Calculated properties

- Ta4Pt5Sn4Ge [I-4]: r2SCAN net moment per formula unit 0.00 μB
- IrPdO4 [Cmmm]: PBEsol+SOC net moment per formula unit 0.40 μB
- VPd12Zn3 [P4/mmm]: r2SCAN net moment per formula unit 0.00 μB
- Cs2SnI4Br2 [I4/mmm]: r2SCAN+rVV10 net moment per formula unit 0.00 μB
- HfWCu4 [F-43m]: r2SCAN (remark: another spin order may be lower) net moment per formula unit 2.57 μB
- Co4PtNi4 [I4/mmm]: rMS-RPBEl net moment per formula unit 10.35 μB
- Li2AgVF6 [P21/c]: r2SCAN (remark: another spin order may be lower) net moment per formula unit 2.0 μB
- KMg2ScO4 [P2/m]: r2SCAN+rVV10 net moment per formula unit 0.00 μB
- Lu2Ta3ReRu8OsSn5 [P1]: r2SCAN net moment per formula unit 0.00 μB
- LaNi2Ge [R-3m]: r2SCAN net moment per formula unit 0.00 μB
- ZrTe2S [P21/m]: rev-vdW-DF2 net moment per formula unit 0.00 μB
- KLiTe [P4/nmm]: r2SCAN net moment per formula unit 0.00 μB
- ZrSnS4 [P-3m1]: r2SCAN+rVV10 net moment per formula unit 0.00 μB
- Cs2NaAlAs2 [Ibam]: PBE net moment per formula unit 0.00 μB
- Zr4C2SF2 [R3m]: r2SCAN net moment per formula unit 0.00 μB
- Co7Pd24As [Pm-3m]: r2SCAN net moment per formula unit 22.16 μB
- CsPbO2 [C2]: r2SCAN net moment per formula unit 0.00 μB
- MgVI4 [P2/m]: HSE06+D3 (remark: another spin order may be lower) net moment per formula unit 3.0 μB
- Hf3Al3C [Fd-3m]: r2SCAN net moment per formula unit 0.00 μB
- Ca8Co3MnGa4As4O12 [P-42m]: r2SCAN (remark: the magnetic order is undecided) net moment per formula unit 2.04 μB
- Ba2SrGe2 [P21/c]: r2SCAN (remark: the magnetic order is undecided) net moment per formula unit 0.23 μB
- LiCuO2 [C2/m]: HSE06 net moment per formula unit 0.00 μB
- zincblende zinc telluride: r2SCAN+rVV10 net moment per formula unit 0.00 μB
- tetragonal zirconia: PBE0 net moment per formula unit 0.00 μB
- Pb2OICl [Cmme]: r2SCAN+rVV10 net moment per formula unit 0.00 μB
- W2Cr3Fe [Amm2]: LDA (remark: another spin order may be lower) net moment per formula unit 1.84 μB
- RbMnF4·H2O [C2/c]: r2SCAN+U net moment per formula unit 0.00 μB
- LaHfFe2 [P21/m]: r2SCAN (remark: the magnetic order is undecided) net moment per formula unit 0.00 μB
- CsRbK2CuAs2 [R3m]: TPSS (remark: another spin order may be lower) net moment per formula unit 0.99 μB
- NpB6O12 [R-3]: r2SCAN+rVV10 (remark: the magnetic order is undecided) net moment per formula unit 1.00 μB
- K2Cu3GaSe4 [C222]: r2SCAN+rVV10 net moment per formula unit 0.00 μB
- CdCoTc2O6 [R-3]: r2SCAN+U net moment per formula unit 0.00 μB